Sc$_2$Se$_3$O$_{10}$ (P2$_1$/c) by r²SCAN+rVV10 → energy separation to the next conduction band at the CBM 0.05 eV, minimum energy spacing between the highest and second-highest valence bands near the band edge 0.00 eV, hole effective mass in the lightest direction 2.71 m_e, m$_h$* along the heaviest direction 32.45 m_e, energy separation between the VBM and the opposite-spin valence band edge 0.00 eV, vertical energy spacing from the valence band edge to the next band below 0.03 eV
CdBaF$_4$ (Cmc2$_1$) by r²SCAN+rVV10 → energy separation to the next conduction band at the CBM 2.43 eV, minimum energy spacing between the highest and second-highest valence bands near the band edge 0.00 eV, hole effective mass in the lightest direction 0.75 m_e, energy separation between the VBM and the opposite-spin valence band edge 0.00 eV, vertical energy spacing from the valence band edge to the next band below 0.03 eV